Computed values

r2SCAN gives Sr3Pt8Ge [R3m] an energy above hull of 88 meV/atom, a cohesive energy of 5.31 eV/atom, a states at Fermi level of 0.56 per eV per atom, an unenhanced Sommerfeld coefficient of 15.8 mJ/(mol K²), a density of 13.3 g/cm³ and a formation energy with spin-orbit coupling of -0.716 eV/atom.
r²SCAN+rVV10 predicts that monoclinic La4ScS7 [No. 8] has an energy above hull of 46 meV/atom, a cohesive energy of 5.99 eV/atom, a states at Fermi level of 0.14 per eV per atom, an unenhanced Sommerfeld coefficient of 4.1 mJ/(mol K²) and a density of 4.59 g/cm³.
r2SCAN gives ZrVW [Imma] an energy above hull of 11 meV/atom, a cohesive energy of 6.18 eV/atom, a states at Fermi level of 1.17 per eV per atom, an unenhanced Sommerfeld coefficient of 8.28 mJ/(mol K²), a density of 10.33 g/cm³ and a formation energy with spin-orbit coupling of -0.063 eV/atom.
r2SCAN gives orthorhombic Mn5Co [No. 65] an energy above hull of 58 meV/atom, a cohesive energy of 3.53 eV/atom, a states at Fermi level of 0.62 per eV per atom, an unenhanced Sommerfeld coefficient of 8.82 mJ/(mol K²) and a density of 6.79 g/cm³.
r2SCAN predicts that tetragonal Ti2Pd3Cu [No. 99] has an energy above hull of 0.0 meV/atom, a cohesive energy of 4.83 eV/atom, a states at Fermi level of 0.36 per eV per atom, an unenhanced Sommerfeld coefficient of 5.16 mJ/(mol K²) and a density of 8.99 g/cm³.
r2SCAN gives Y3Ir3Si2 [Pnma] an energy above hull of 0.0 meV/atom, a cohesive energy of 6.49 eV/atom, a states at Fermi level of 0.46 per eV per atom, an unenhanced Sommerfeld coefficient of 8.72 mJ/(mol K²), a density of 9.71 g/cm³ and a formation energy with spin-orbit coupling of -1.094 eV/atom.
r²SCAN+rVV10 gives monoclinic La4PtPSe2 [No. 10] an energy above hull of 73 meV/atom, a cohesive energy of 5.88 eV/atom, a states at Fermi level of 0.72 per eV per atom, an unenhanced Sommerfeld coefficient of 13.60 mJ/(mol K²), a density of 6.96 g/cm³ and a formation energy with spin-orbit coupling of -1.870 eV/atom.
r2SCAN gives rhombohedral BaMg2Ag2Ga2 [No. 166] an energy above hull of 80 meV/atom, a cohesive energy of 2.70 eV/atom, a states at Fermi level of 0.57 per eV per atom, an unenhanced Sommerfeld coefficient of 9.31 mJ/(mol K²) and a density of 5.51 g/cm³.
r2SCAN predicts that monoclinic Ba3BiO6 [No. 14] has an energy above hull of 70 meV/atom, a cohesive energy of 4.68 eV/atom, a states at Fermi level of 0.39 per eV per atom, an unenhanced Sommerfeld coefficient of 9.2 mJ/(mol K²), a density of 6.47 g/cm³ and a formation energy with spin-orbit coupling of -2.088 eV/atom.
r2SCAN predicts that tetragonal TiNbV [No. 129] has an energy above hull of 68 meV/atom, a cohesive energy of 5.23 eV/atom, a states at Fermi level of 1.01 per eV per atom, an unenhanced Sommerfeld coefficient of 7.14 mJ/(mol K²) and a density of 6.39 g/cm³.
r2SCAN predicts that orthorhombic LaPtZn2Si [No. 44] has an energy above hull of 73 meV/atom, a cohesive energy of 4.19 eV/atom, a states at Fermi level of 0.47 per eV per atom, an unenhanced Sommerfeld coefficient of 5.55 mJ/(mol K²), a density of 8.72 g/cm³ and a formation energy with spin-orbit coupling of -0.733 eV/atom.
r2SCAN predicts that orthorhombic Zr2PdCu [No. 38] has an energy above hull of 34 meV/atom, a cohesive energy of 5.24 eV/atom, a states at Fermi level of 0.73 per eV per atom, an unenhanced Sommerfeld coefficient of 6.84 mJ/(mol K²) and a density of 7.98 g/cm³.
r2SCAN gives tetragonal HfTa5Mn4 [No. 123] an energy above hull of 57 meV/atom, a cohesive energy of 5.96 eV/atom, a states at Fermi level of 0.50 per eV per atom, an unenhanced Sommerfeld coefficient of 11.8 mJ/(mol K²), a density of 14.19 g/cm³ and a formation energy with spin-orbit coupling of -0.069 eV/atom.
r2SCAN predicts that tetragonal YNi6Si6 [No. 117] has an energy above hull of 0.0 meV/atom, a cohesive energy of 5.28 eV/atom, a states at Fermi level of 0.27 per eV per atom, an unenhanced Sommerfeld coefficient of 8.2 mJ/(mol K²) and a density of 6.20 g/cm³.
r2SCAN gives tetragonal SrAuZn2Sn [No. 107] an energy above hull of 31 meV/atom, a cohesive energy of 2.78 eV/atom, a states at Fermi level of 0.31 per eV per atom, an unenhanced Sommerfeld coefficient of 3.70 mJ/(mol K²), a density of 7.83 g/cm³ and a formation energy with spin-orbit coupling of -0.501 eV/atom.
r2SCAN predicts that orthorhombic Hf4PdC2 [No. 63] has an energy above hull of 38 meV/atom, a cohesive energy of 7.22 eV/atom, a states at Fermi level of 0.42 per eV per atom, an unenhanced Sommerfeld coefficient of 6.93 mJ/(mol K²), a density of 12.71 g/cm³ and a formation energy with spin-orbit coupling of -0.829 eV/atom.
r2SCAN predicts that orthorhombic CaPdAl4 [No. 63] has an energy above hull of 64 meV/atom, a cohesive energy of 3.93 eV/atom, a states at Fermi level of 0.30 per eV per atom, an unenhanced Sommerfeld coefficient of 4.20 mJ/(mol K²) and a density of 3.77 g/cm³.
r²SCAN+rVV10 gives orthorhombic Ba2Zn2Bi3 [No. 63] an energy above hull of 70 meV/atom, a cohesive energy of 2.84 eV/atom, a states at Fermi level of 0.22 per eV per atom, an unenhanced Sommerfeld coefficient of 3.64 mJ/(mol K²), a density of 7.83 g/cm³ and a formation energy with spin-orbit coupling of -0.617 eV/atom.
r2SCAN gives WNiSi [Pnma] an energy above hull of 67 meV/atom, a cohesive energy of 6.12 eV/atom, a states at Fermi level of 0.31 per eV per atom, an unenhanced Sommerfeld coefficient of 2.16 mJ/(mol K²), a density of 11.95 g/cm³ and a formation energy with spin-orbit coupling of -0.343 eV/atom.
r2SCAN predicts that cubic MnFeSb [No. 216] has an energy above hull of 169 meV/atom, a cohesive energy of 3.47 eV/atom, a states at Fermi level of 0.42 per eV per atom, an unenhanced Sommerfeld coefficient of 2.97 mJ/(mol K²), a density of 7.11 g/cm³ and a formation energy with spin-orbit coupling of 0.015 eV/atom.
r2SCAN gives Rh3PdB2 [C2/m] an energy above hull of 38 meV/atom, a cohesive energy of 5.76 eV/atom, a states at Fermi level of 0.60 per eV per atom, an unenhanced Sommerfeld coefficient of 8.52 mJ/(mol K²) and a density of 9.95 g/cm³.
r2SCAN gives cubic PdPtCuIn [No. 216] an energy above hull of 36 meV/atom, a cohesive energy of 4.43 eV/atom, a states at Fermi level of 0.38 per eV per atom, an unenhanced Sommerfeld coefficient of 3.64 mJ/(mol K²), a density of 12.95 g/cm³ and a formation energy with spin-orbit coupling of -0.396 eV/atom.
r2SCAN predicts that tetragonal PuMn2Si2 [No. 139] has an energy above hull of 0.0 meV/atom, a cohesive energy of 4.36 eV/atom, a states at Fermi level of 0.39 per eV per atom, an unenhanced Sommerfeld coefficient of 4.60 mJ/(mol K²), a density of 8.05 g/cm³ and a formation energy with spin-orbit coupling of -0.563 eV/atom.
r2SCAN predicts that rhombohedral La6ZrO12 [No. 148] has an energy above hull of 92 meV/atom, a cohesive energy of 6.79 eV/atom, a states at Fermi level of 0.39 per eV per atom, an unenhanced Sommerfeld coefficient of 17.5 mJ/(mol K²) and a density of 5.96 g/cm³.
r2SCAN gives orthorhombic Ti3VAl2 [No. 65] an energy above hull of 25 meV/atom, a cohesive energy of 4.63 eV/atom, a states at Fermi level of 0.69 per eV per atom, an unenhanced Sommerfeld coefficient of 9.78 mJ/(mol K²) and a density of 4.34 g/cm³.
r2SCAN gives monoclinic Pd4BBi [No. 15] an energy above hull of 27 meV/atom, a cohesive energy of 4.40 eV/atom, a states at Fermi level of 0.30 per eV per atom, an unenhanced Sommerfeld coefficient of 4.26 mJ/(mol K²), a density of 11.35 g/cm³ and a formation energy with spin-orbit coupling of -0.218 eV/atom.
r2SCAN predicts that orthorhombic MgNiRh [No. 74] has an energy above hull of 62 meV/atom, a cohesive energy of 4.18 eV/atom, a states at Fermi level of 0.64 per eV per atom, an unenhanced Sommerfeld coefficient of 4.50 mJ/(mol K²) and a density of 7.23 g/cm³.
r2SCAN gives YPtCuGa2 [P4/nmm] an energy above hull of 38 meV/atom, a cohesive energy of 4.65 eV/atom, a states at Fermi level of 0.56 per eV per atom, an unenhanced Sommerfeld coefficient of 6.60 mJ/(mol K²), a density of 9.11 g/cm³ and a formation energy with spin-orbit coupling of -0.769 eV/atom.
r2SCAN predicts that rhombohedral SrRhInSn [No. 160] has an energy above hull of 101 meV/atom, a cohesive energy of 3.78 eV/atom, a states at Fermi level of 0.52 per eV per atom, an unenhanced Sommerfeld coefficient of 4.88 mJ/(mol K²), a density of 6.68 g/cm³ and a formation energy with spin-orbit coupling of -0.557 eV/atom.
r2SCAN gives tetragonal Nb5Cr4Fe [No. 123] an energy above hull of 144 meV/atom, a cohesive energy of 4.94 eV/atom, a states at Fermi level of 0.72 per eV per atom, an unenhanced Sommerfeld coefficient of 16.9 mJ/(mol K²) and a density of 8.16 g/cm³.
r²SCAN+rVV10 gives La3AsTe2 [Immm] an energy above hull of 14 meV/atom, a cohesive energy of 5.33 eV/atom, a states at Fermi level of 0.49 per eV per atom, an unenhanced Sommerfeld coefficient of 6.90 mJ/(mol K²), a density of 6.40 g/cm³ and a formation energy with spin-orbit coupling of -1.869 eV/atom.
r2SCAN predicts that orthorhombic Y3Mg11 [No. 71] has an energy above hull of 60 meV/atom, a cohesive energy of 2.26 eV/atom, a states at Fermi level of 0.65 per eV per atom, an unenhanced Sommerfeld coefficient of 21.4 mJ/(mol K²) and a density of 2.50 g/cm³.